Computed values

Al₇La₁₂Si (I4/mcm); r2SCAN; formation energy from the elements -0.39 eV/atom
MoNb₂Si₂ (P4/mbm); PBEsol+SOC; density of electronic states g(E) within roughly 0.2 eV on either side of the Fermi level 0.624 states/eV per atom
Cd₂MgTe₃ (Imm2); PBEsol; lowest zone-center optical phonon frequency (negative if imaginary) 35.95 1/cm; average κ_L at 300 K 4.533 W/m·K; κ_l,avg (300 K, no isotope scattering) 4.606 W/m·K
SmAu3Al7 (R-3c), (10-11) surface, ending in Al over AuAl and Sm; r2SCAN; E_vac − E_F 4.11 eV